| Formula | Symmetry | Method | Result |
|---|---|---|---|
| tetragonal InAu2Ba2 | No. 127 | r2SCAN meta-GGA | energy above hull (E_hull) 46 meV atom⁻¹; E_coh 3.37 eV/atom; N(E_F) 0.67 per eV per atom; bare linear specific-heat coefficient γ_b 7.85 mJ/(mol K²); density ρ 8.25 g/cm^3; spin-orbit-corrected formation energy per atom -0.701 eV/atom |
| BaAu | Cmcm | r2SCAN meta-GGA | energy above hull (E_hull) 0.0 meV atom⁻¹; E_coh 3.52 eV/atom; N(E_F) 0.74 per eV per atom; bare linear specific-heat coefficient γ_b 3.48 mJ/(mol K²); density ρ 8.23 g/cm^3; spin-orbit-corrected formation energy per atom -0.777 eV/atom |
| orthorhombic NiCu2F5 | No. 63 | r2SCAN+U | energy above hull (E_hull) 122 meV atom⁻¹; N(E_F) 0.33 per eV per atom; bare linear specific-heat coefficient γ_b 6.32 mJ/(mol K²); density ρ 4.55 g/cm^3 |
| Ge12Si17P3 | P1 | r2SCAN meta-GGA | energy above hull (E_hull) 81 meV atom⁻¹; E_coh 4.21 eV/atom; N(E_F) 0.18 per eV per atom; bare linear specific-heat coefficient γ_b 14.1 mJ/(mol K²); density ρ 3.58 g/cm^3 |
| tetragonal Rh5V4 | No. 139 | r2SCAN meta-GGA | energy above hull (E_hull) 77 meV atom⁻¹; E_coh 5.46 eV/atom; N(E_F) 0.84 per eV per atom; bare linear specific-heat coefficient γ_b 17.73 mJ/(mol K²); density ρ 9.72 g/cm^3 |
| NbNi3Ga2 | P4/mmm | r2SCAN meta-GGA | energy above hull (E_hull) 80 meV atom⁻¹; E_coh 4.67 eV/atom; N(E_F) 0.68 per eV per atom; bare linear specific-heat coefficient γ_b 9.60 mJ/(mol K²); density ρ 8.96 g/cm^3 |
| tetragonal ordered Ta0.5Nb0.5Mo | No. 123 | r2SCAN meta-GGA | energy above hull (E_hull) 1 meV atom⁻¹; E_coh 6.58 eV/atom; N(E_F) 0.55 per eV per atom; bare linear specific-heat coefficient γ_b 2.60 mJ/(mol K²); density ρ 11.61 g/cm^3; spin-orbit-corrected formation energy per atom -0.168 eV/atom |
| hexagonal ZnVMg14 | No. 187 | r2SCAN meta-GGA | energy above hull (E_hull) 56 meV atom⁻¹; E_coh 1.84 eV/atom; N(E_F) 0.33 per eV per atom; bare linear specific-heat coefficient γ_b 12.3 mJ/(mol K²); density ρ 2.22 g/cm^3 |
| orthorhombic CuBa3Si2 | No. 62 | r2SCAN meta-GGA | energy above hull (E_hull) 100 meV atom⁻¹; E_coh 3.54 eV/atom; N(E_F) 0.57 per eV per atom; bare linear specific-heat coefficient γ_b 8.10 mJ/(mol K²); density ρ 4.51 g/cm^3 |
| orthorhombic CuRh2Sr2 | No. 71 | r2SCAN meta-GGA | energy above hull (E_hull) 20 meV atom⁻¹; E_coh 3.89 eV/atom; N(E_F) 0.43 per eV per atom; bare linear specific-heat coefficient γ_b 5.10 mJ/(mol K²); density ρ 6.66 g/cm^3 |
| monoclinic Pd3La2Ge2 | No. 12 | r2SCAN meta-GGA | energy above hull (E_hull) 88 meV atom⁻¹; E_coh 4.86 eV/atom; N(E_F) 0.43 per eV per atom; bare linear specific-heat coefficient γ_b 7.07 mJ/(mol K²); density ρ 8.51 g/cm^3 |
| Ca2Pd3AgAs4 | P-4m2 | r2SCAN meta-GGA | energy above hull (E_hull) 59 meV atom⁻¹; E_coh 3.78 eV/atom; N(E_F) 0.27 per eV per atom; bare linear specific-heat coefficient γ_b 6.4 mJ/(mol K²); density ρ 6.84 g/cm^3 |
| rhombohedral AgPd2Y4 | No. 166 | r2SCAN meta-GGA | energy above hull (E_hull) 81 meV atom⁻¹; E_coh 4.48 eV/atom; N(E_F) 0.63 per eV per atom; bare linear specific-heat coefficient γ_b 10.43 mJ/(mol K²); density ρ 6.52 g/cm^3 |
| Y5Se6 | C2/m | r2SCAN+rVV10 | energy above hull (E_hull) 0.0 meV atom⁻¹; E_coh 5.61 eV/atom; N(E_F) 0.39 per eV per atom; bare linear specific-heat coefficient γ_b 10.1 mJ/(mol K²); density ρ 5.47 g/cm^3 |
| cubic CrK2Cl6 | No. 225 | r2SCAN+U+rVV10 | energy above hull (E_hull) 55 meV atom⁻¹; N(E_F) 0.12 per eV per atom; bare linear specific-heat coefficient γ_b 2.61 mJ/(mol K²); density ρ 2.59 g/cm^3 |
| monoclinic CuCaSi2 | No. 11 | r2SCAN meta-GGA | energy above hull (E_hull) 34 meV atom⁻¹; E_coh 4.26 eV/atom; N(E_F) 0.18 per eV per atom; bare linear specific-heat coefficient γ_b 1.72 mJ/(mol K²); density ρ 3.76 g/cm^3 |
| rhombohedral VSc3Na4Te8 | No. 166 | r2SCAN+rVV10 | energy above hull (E_hull) 16 meV atom⁻¹; E_coh 3.87 eV/atom; N(E_F) 0.12 per eV per atom; bare linear specific-heat coefficient γ_b 4.5 mJ/(mol K²); density ρ 4.84 g/cm^3; spin-orbit-corrected formation energy per atom -1.230 eV/atom |
| HfPd8Zn2 | C2/m | r2SCAN meta-GGA | energy above hull (E_hull) 57 meV atom⁻¹; E_coh 4.37 eV/atom; N(E_F) 0.50 per eV per atom; bare linear specific-heat coefficient γ_b 13.0 mJ/(mol K²); density ρ 11.65 g/cm^3; spin-orbit-corrected formation energy per atom -0.539 eV/atom |
| TaAu3Zn2 | P4/mmm | r2SCAN meta-GGA | energy above hull (E_hull) 36 meV atom⁻¹; E_coh 3.70 eV/atom; N(E_F) 0.34 per eV per atom; bare linear specific-heat coefficient γ_b 4.80 mJ/(mol K²); density ρ 15.42 g/cm^3; spin-orbit-corrected formation energy per atom -0.186 eV/atom |
| Sc3Zr3CuTe2 | P-62m | r2SCAN meta-GGA | energy above hull (E_hull) 27 meV atom⁻¹; E_coh 4.81 eV/atom; N(E_F) 0.92 per eV per atom; bare linear specific-heat coefficient γ_b 19.44 mJ/(mol K²); density ρ 6.10 g/cm^3; spin-orbit-corrected formation energy per atom -0.625 eV/atom |
| monoclinic MnV4Ti | No. 12 | r2SCAN meta-GGA | energy above hull (E_hull) 55 meV atom⁻¹; E_coh 4.46 eV/atom; N(E_F) 1.02 per eV per atom; bare linear specific-heat coefficient γ_b 14.40 mJ/(mol K²); density ρ 6.11 g/cm^3 |
| rhombohedral Ni8HfMg3 | No. 160 | r2SCAN meta-GGA | energy above hull (E_hull) 4 meV atom⁻¹; E_coh 4.33 eV/atom; N(E_F) 0.76 per eV per atom; bare linear specific-heat coefficient γ_b 21.6 mJ/(mol K²); density ρ 7.73 g/cm^3; spin-orbit-corrected formation energy per atom -0.271 eV/atom |
| orthorhombic SnNi2Gd6 | No. 71 | r2SCAN meta-GGA | energy above hull (E_hull) 37 meV atom⁻¹; E_coh 4.45 eV/atom; N(E_F) 0.60 per eV per atom; bare linear specific-heat coefficient γ_b 12.78 mJ/(mol K²); density ρ 8.32 g/cm^3; spin-orbit-corrected formation energy per atom -0.379 eV/atom |
| monoclinic Zn2Ca3Si2 | No. 12 | r2SCAN meta-GGA | energy above hull (E_hull) 71 meV atom⁻¹; E_coh 3.08 eV/atom; N(E_F) 0.41 per eV per atom; bare linear specific-heat coefficient γ_b 6.72 mJ/(mol K²); density ρ 3.19 g/cm^3 |
| monoclinic Re2U2C3 | No. 12 | r2SCAN meta-GGA | energy above hull (E_hull) 109 meV atom⁻¹; E_coh 7.16 eV/atom; N(E_F) 0.49 per eV per atom; bare linear specific-heat coefficient γ_b 7.98 mJ/(mol K²); density ρ 15.06 g/cm^3; spin-orbit-corrected formation energy per atom -0.200 eV/atom |
| tetragonal Sn5In2Ba2 | No. 123 | r2SCAN meta-GGA | energy above hull (E_hull) 114 meV atom⁻¹; E_coh 3.17 eV/atom; N(E_F) 0.50 per eV per atom; bare linear specific-heat coefficient γ_b 10.62 mJ/(mol K²); density ρ 6.51 g/cm^3; spin-orbit-corrected formation energy per atom -0.378 eV/atom |
| tetragonal Cr5MoV4 | No. 123 | r2SCAN meta-GGA | energy above hull (E_hull) 80 meV atom⁻¹; E_coh 4.13 eV/atom; N(E_F) 0.82 per eV per atom; bare linear specific-heat coefficient γ_b 19.3 mJ/(mol K²); density ρ 7.19 g/cm^3 |
| orthorhombic Al4Cu2Ca | No. 62 | r2SCAN meta-GGA | energy above hull (E_hull) 33 meV atom⁻¹; E_coh 3.77 eV/atom; N(E_F) 0.32 per eV per atom; bare linear specific-heat coefficient γ_b 5.25 mJ/(mol K²); density ρ 3.76 g/cm^3 |
| NbFe8Al3 | P3m1 | r2SCAN meta-GGA | energy above hull (E_hull) 125 meV atom⁻¹; E_coh 4.62 eV/atom; N(E_F) 0.56 per eV per atom; bare linear specific-heat coefficient γ_b 16.0 mJ/(mol K²); density ρ 6.65 g/cm^3 |
| tetragonal AgPd6Cr | No. 123 | r2SCAN meta-GGA | energy above hull (E_hull) 5 meV atom⁻¹; E_coh 3.97 eV/atom; N(E_F) 1.20 per eV per atom; bare linear specific-heat coefficient γ_b 22.64 mJ/(mol K²); density ρ 10.99 g/cm^3 |
| monoclinic W4Nb | No. 12 | r2SCAN meta-GGA | energy above hull (E_hull) 9 meV atom⁻¹; E_coh 7.71 eV/atom; N(E_F) 0.37 per eV per atom; bare linear specific-heat coefficient γ_b 4.30 mJ/(mol K²); density ρ 16.94 g/cm^3; spin-orbit-corrected formation energy per atom -0.039 eV/atom |
| monoclinic Zn4Pd2Sc3 | No. 12 | r2SCAN meta-GGA | energy above hull (E_hull) 85 meV atom⁻¹; E_coh 3.45 eV/atom; N(E_F) 0.62 per eV per atom; bare linear specific-heat coefficient γ_b 13.05 mJ/(mol K²); density ρ 6.60 g/cm^3 |